{"formula": "Y₂PdSi₃", "sg": "P6/mmm, hexagonal", "xc": "r2SCAN meta-GGA", "mean atomic volume [Å3/atom]": 19.5}